First-principles data

compound  symmetry  method  result
ZrAs  Fm-3m  PBE  unit-cell volume (8 atoms) 163.7 Å³
CsPbClBr2  P4/mmm  PET-OMAD-S (machine-learned potential)  unit-cell volume (Z = 2) 389.0 Å³
Fr6H2Br3F  Cm  PBEsol  unit-cell volume (24 atoms) 956.3 Å³; volume per atom 39.84 Å³
V4MoRu  P4/mmm  r2SCAN  unit-cell volume 81.30 Å³; number of formula units Z 1
SrCuAlSi2  I-4m2  r2SCAN  unit-cell volume 184.4 Å³; number of formula units Z 2
Li2Mg2HgCd5  P4mm  r2SCAN  unit-cell volume 197.2 Å³; number of formula units Z 1; volume per atom 19.72 Å³
Bi2ZnVO6  Cm  r2SCAN+U  unit-cell volume (20 atoms) 270.2 Å³
Li4Mn2(PO4)3  P-1  r2SCAN+U  unit-cell volume 475.9 Å³; number of atoms in the cell 42